We ran DFT (r2SCAN) on LaNi4B (P6/mmm) and found that its real permittivity ε′ at 633 nm is -1.8 and its Im(ε) at 633 nm is 28. We ran a calculation of effective masses (r2SCAN on HSE06's structure, without spin-orbit coupling) on monoclinic Ba4SiBr4 (C2/m, monoclinic) (remark: or more) and found that its effective hole mass mh* along the direction of largest mass is 50 m_e. When triclinic TiVO4 (P1, triclinic) is calculated with r2SCAN+U, the Curie temperature (Tc) is 32 K, the magnetic transition temperature from mean-field theory (MFT) is 75 K, the Curie–Weiss temperature is 75 K and the magnon energy bandwidth is 75 meV. When orthorhombic Rh3Pt3B2 (Cmcm, orthorhombic) is calculated with DFT (r2SCAN), the rhodium 4d occupation number per atom is 8.2, the Rh 4d-band center vs. EF (occupied states) is -2.97 eV, the platinum 5d occupation number per atom is 8.8, the Pt 5d-band center vs. EF (occupied states) is -3.76 eV, the boron 2p occupation number per atom is 2.4 and the B 2p-band center vs. EF (occupied states) is -5.10 eV. When orthorhombic Cr5Fe (Cmmm, orthorhombic) is calculated with PET-OMat-S (machine-learned potential), the G_VRH is 105.1 GPa, the aggregate Young's modulus Y (VRH) is 265.1 GPa, the Hill-averaged Poisson ratio is 0.261, the polycrystalline longitudinal sound velocity is 6.533 km s⁻¹, the speed of sound (shear waves, polycrystal) is 3.714 km s⁻¹ and the Debye temperature ΘD from the average sound velocity is 545.0 K. When delta-GaSe (at 300 K) is calculated with r2SCAN+rVV10, the frequency at 50% cumulative lattice thermal conductivity for 100 nm grains is 65 1/cm and the frequency at 90% cumulative lattice thermal conductivity for 100 nm grains is 109 1/cm. We ran r2SCAN+U+rVV10 shifted to the HSE06 gap on trigonal TiVI6 (P-31m, trigonal) and found that its real part of the refractive index at 589 nm with the electric field perpendicular to c is 3.11 and its n (E ∥ c, λ = 589 nm) is 2.47. We ran r2SCAN with spin–orbit coupling on tetragonal MnCu4 (I4/m, tetragonal) and found that its mL(Cu) with spins along the c direction is 0.004 μB and its orbital magnetic moment of copper with spins along the a axis is 0.004 μB.